Compound & Method & Work of separation per unit area [J m-2] & Smallest cross-interface atomic separation [Å] & Potential step due to the interface dipole [eV] \\
\hline
I4/mmm Ca4Sb2O(001) on Fd-3m Ge(100), fit 2 & r2SCAN+rVV10 & 0.903 & 2.78 & -0.940 \\